DFT results

| formula | symmetry | theory | result |
|---|---|---|---|
| NaAlTe2 | I-42d | r²SCAN | cell volume 542.1 Å³; number of atoms in the cell 16 |
| Tl2Ir2O7 pyrochlore | - | r²SCAN | cell volume (88 atoms) 1069 Å³ |
| MgBeGe2As4 | I-4, #82 | r²SCAN | cell volume 354.9 Å³; number of atoms in the cell 16; volume per atom 22.18 Å³ |
| CuPt-ordered InGaP2 | R3m, #160 | r²SCAN | cell volume (hexagonal axes, 12 atoms) 275.8 Å³; volume per atom 22.98 Å³ |
| HfZrC2 | P-6m2, #187 | MACE-MPA-0 (machine-learned potential) | cell volume 58.66 Å³; number of formula units Z 1 |
| C2NS2Cl3 | P-1, #2 | r2SCAN+D3 | cell volume 318.6 Å³; number of formula units Z 2; volume per atom 19.91 Å³ |
| K3Ta(O2)4 | I-42m, #121 | r2SCAN+rVV10 | cell volume (Z = 2) 350.2 Å³; volume per atom 14.59 Å³ |
| C15 ZrZn2 | Fd-3m | rev-vdW-DF2 | cell volume 396.5 Å³; number of formula units Z 8 |
| LaAgCdSb2 | P3m1, #156 | SCAN | cell volume (5 atoms) 139.9 Å³; volume per atom 27.98 Å³ |
| Zr2GaC | P63/mmc, #194 | MS0 | cell volume (8 atoms) 135.4 Å³ |
| CsThRu4As4 | P4/mmm, #123 | r²SCAN | cell volume 215.9 Å³; number of formula units Z 1 |
| SnAl4 | I4/mmm | MACE-MPA-0 (machine-learned potential) | cell volume 187.0 Å³; number of formula units Z 2; volume per atom 18.70 Å³ |
| BaN2 | C2/c | r2SCAN+rVV10 | cell volume 218.0 Å³; number of formula units Z 4 |
| HfZrSi2S2 | Imma, #74 | RPBE | cell volume (24 atoms) 414.0 Å³ |
| hexagonal ReB2 | - | RPBE | cell volume (Z = 2) 55.68 Å³ |
| Ba2Pt4AsP | F222, #22 | OFR2 | cell volume (32 atoms) 848.6 Å³ |
| MgMn | Pm-3m | GGA-PBEsol | cell volume 32.48 Å³; number of atoms in the cell 2 |
| SrCaYBiO6 | P-1, #2 | HSEsol | cell volume (Z = 2) 277.6 Å³ |
| ScIrAl | P-62m | r²SCAN | cell volume 153.6 Å³; number of atoms in the cell 9 |
| Ga5AlP3As3 | P3m1, #156 | r²SCAN | cell volume (12 atoms) 258.3 Å³ |
| CaMg2Au2 | I4/mmm, #139 | vdW-DF-C09 | cell volume (Z = 2) 220.0 Å³ |
| Rh3Fe | P63/mmc, #194 | GGA-PBEsol | cell volume (Z = 2) 104.6 Å³ |
| ilmenite-type CdTiO3 | - | GGA-PBEsol | cell volume (hexagonal axes) 353.3 Å³; number of atoms in the cell 30 |
| Se | Pm-3m | PET-OMat-S (machine-learned potential) | cell volume (1 atom) 22.78 Å³; volume per atom 22.78 Å³ |